Simulation summary

Within r²SCAN+rVV10 with HSE06 band edges, the ThOS(001) [P4/nmm]/Ba3P2O8(0001) [R-3m] interface is found to have a valence band step from Ba3P2O8 to ThOS of -1.07 eV and a conduction band step from Ba3P2O8 to ThOS of -6.28 eV. Within r²SCAN+rVV10, CHfO4 in I4_1/amd is found to have a ΔHf of -2.5 eV atom⁻¹.